Simulation summary

1. CaMg2WN4 (Pmn21), holes: r2SCAN + SOC highest power factor over relaxation time (300 K) 25 ×10¹⁰ W/(m K² s), highest power factor over relaxation time (600 K) 36 ×10¹⁰ W/(m K² s), highest power factor over relaxation time (900 K) 36 ×10¹⁰ W/(m K² s)
2. AuAg5 (Amm2, #38): r2SCAN states at the Fermi level per eV per atom of its element (Ag 4d) 0.039, states at the Fermi level per eV per atom of its element (Au 5d) 0.081
3. BaS2C2N2 (C2/c, #15): r2SCAN elastic constant (C11) 36.1 GPa, elastic constant (C12) 21.1 GPa, elastic constant (C13) 10.7 GPa, elastic constant (C22) 33.1 GPa, elastic constant (C23) 13.3 GPa, elastic constant (C33) 35.5 GPa
4. Ti2HfCaO7 (P-1, #2), Hf vacancy (V_{Hf}), site 2i at 0.25 1.0 0.48, in the growth that favours it most: r2SCAN with HSE06 band edges formation energy with Fermi level in mid gap 4.15 eV
5. hexagonal Co(10-10)/trigonal AgScSe2(10-12): r2SCAN+rVV10 (remark: this method failed a lab check: work of separation) work of separation 2.16 J/m²
6. SnCaF6 (R-3, #148), F vacancy (V_{F}): r2SCAN with HSE06 band edges zero phonon line (hole capture at charge 0) 5.43 eV, relaxation energy (hole capture at charge 0) 2.41 eV, mean phonon energy (hole capture at charge 0) 43 meV, lower bound on the Huang Rhys factor (hole capture at charge 0) 55.3, classical barrier to nonradiative capture (hole capture at charge 0) 0.95 eV, emission peak if radiative (hole capture at charge 0) 3.02 eV
7. Mn2NdSi2 (I4/mmm, #139): r2SCAN mean interband ε2 from 800 to 2500 nm 21
8. β-Ni5LaH7: r2SCAN volume 8 Å³/atom
9. DyGdRb2O4 (P-3m1, #164): r2SCAN (remark: 4f levels left out) energy above hull 2 meV/atom, density 6.64 g/cm³, net moment without the 4f moments of Dy 0.00 μB per formula unit
10. MnNiMg14O16 (Pmmm, #47): HSE06 electronic permittivity 3.23, refractive index 1.80, birefringence 0.037, reflectance below the gap 0.081, electronic polarisability 30.6 Å³ per formula unit
11. Ti3SnO8 (Immm), holes: r2SCAN + SOC Seebeck coefficient at 900 K (doping 1e+18 per cm³) 721 μV/K, Seebeck coefficient at 900 K (doping 1e+19 per cm³) 523 μV/K, Seebeck coefficient at 900 K (doping 1e+20 per cm³) 326 μV/K, Seebeck coefficient at 900 K (doping 1e+21 per cm³) 146 μV/K
12. CaYAuS3 (Cmcm): r2SCAN nearest neighbours (Au–S) 2.45 Å, nearest neighbours (Y–S) 2.77 Å, nearest neighbours (Ca–S) 2.84 Å
13. C17H14O8 (P-1, #2): r2SCAN+rVV10 electrons per atom (filled shells, C 2p) 2.5, band centre from the valence band top (filled shells, C 2p) -5.55 eV, electrons per atom (filled shells, H 1s) 0.7, band centre from the valence band top (filled shells, H 1s) -5.68 eV, electrons per atom (filled shells, O 2p) 4.4, band centre from the valence band top (filled shells, O 2p) -4.60 eV
14. K5ThF9 (Cmc21): r2SCAN energy above hull 3 meV/atom, cohesive energy 4.71 eV/atom, density 3.76 g/cm³, formation energy with spin-orbit coupling -3.505 eV/atom; vs measured: density = 3.66 g/cm³ (single crystal, calculated from X-ray cell, X-ray diffraction)
15. Al2GaCo (Cmcm, #63): r2SCAN volume 14 Å³/atom
16. Ga2Co2La (I4/mmm, #139): r2SCAN (remark: The state that began with all its spins parallel has lost its moments, and lies 77 meV per spin above this order in r2SCAN, which is far less than parallel spins do in the model. So its spins don't follow the model, and none of these values can be relied on) Neel temperature 441 K, mean field temperature 707 K, Curie Weiss temperature -849 K, magnon bandwidth 416 meV, fastest magnon speed 140 km/s
17. corundum-type V2O3 (R-3c), Br substituting for O, 1 in 24: TM density of states within about 0.4 eV of the Fermi level 0.558 states/eV per atom, spin polarisation near the Fermi level 74.16 %, net spin moment of the cell 32.97 μB, largest spin moment on one atom 1.971 μB
18. Pm-3m CsCl(110) on I4/mmm Bi2O2Te(103): r2SCAN+rVV10 work of separation 0.392 J/m², shortest distance across 3.14 Å, interface dipole -0.998 eV
19. Sc2CoPt (Fm-3m): r2SCAN bulk modulus 127 GPa
20. non-crystalline Si0.52Al0.48O1.76: r2SCAN+rVV10 (remark: a learned potential made the glass) harmonic heat capacity (100 K) 0.253 J/(g K), harmonic heat capacity (150 K) 0.413 J/(g K), harmonic heat capacity (200 K) 0.551 J/(g K), harmonic heat capacity (250 K) 0.666 J/(g K), harmonic heat capacity (300 K) 0.760 J/(g K), harmonic heat capacity (400 K) 0.899 J/(g K)
21. ZrWS3Se (Pm), +3% uniaxial strain along [001]: r2SCAN+rVV10 density of states within about 0.2 eV of the Fermi level 0.588 states/eV per atom, energy relative to the unstrained cell 8.112 meV/atom, uniaxial stress, positive in tension 4.122 GPa
22. Ni5TiSc4 (P4/mmm, #123): PBEsol density of states within about 0.2 eV of the Fermi level 0.836 states/eV per atom
23. Pb2Cd2SeTe3 (P3m1, #156): sX-LDA calculated smallest direct gap 1.772 eV
24. KTlTe (Pnma): r2SCAN+rVV10 electrons per atom (filled shells, K 3p) 6.0, band centre from the valence band top (filled shells, K 3p) -13.84 eV, electrons per atom (filled shells, Tl 6s) 1.8, band centre from the valence band top (filled shells, Tl 6s) -4.97 eV, electrons per atom (filled shells, Tl 6p) 1.3, electrons per atom (filled shells, Te 5s) 1.8
25. TbFe2B2 (I4/mmm): r2SCAN (remark: doubtful: it relaxed to a cell whose proportions differ from the given one's by over 8%) net moment 1.9 μB/atom
26. GaIn2Sr6 (Fmmm, #69): r2SCAN volume 40 Å³/atom
27. KCsH2Cl4 (I422, #97): HSE06 lowest optical phonon at the zone centre (negative if imaginary) 26.21 cm⁻¹
28. BPTeSe3 (R3m, #160): r2SCAN+rVV10 density 5.18 g/cm³, energy above competing phases 218 meV/atom, cohesive energy 3.36 eV/atom, states at Fermi level 0.29 per eV per atom
29. Rb2Pb(SeO4)2 (R-3m), (01-12) surface, ending in O over Rb, from the bulk band edges: r2SCAN surface ionization energy 6.5 eV
30. trigonal GaAsO4(0001)/trigonal Nd2O3(0001): r2SCAN+rVV10 with HSE06 band edges (remark: 4f levels left out) valence offset (film less substrate) -1.91 eV, conduction offset (film less substrate) -1.87 eV
31. scheelite VGdO4, at 300 K: r2SCAN cubic forces at classical thermal displacements percent of harmonic 14, four phonon percent of heat carrying phonons scattering 3, tunnelling percent of conductivity 5
32. CuPdAs (F-43m): PET-OMat-S (machine-learned potential) lowest optical phonon at the zone centre (negative if imaginary) 122.6 cm⁻¹